compound, space group, system, functional, remark, solution enthalpy at the solid solubility limit [eV], solute relaxation volume [Å³ per solute atom]
rock-salt SnTe, Fm-3m, dilute Al solute, r2SCAN+rVV10, it replaces Sn, 1.00, -15.5
As1 Co1 Ti1, Pnma, dilute S dopant, DFT (r2SCAN), it replaces As, 0.83, -4.5
Ca2 N5 W2, C2/m, dilute Hf dopant, DFT (r2SCAN), it replaces W, 0.78, 4.2
ordered Sn0.75Ge0.25, P-4m2, dilute Au dopant, DFT (r2SCAN), it replaces Ge, 0.70, -0.2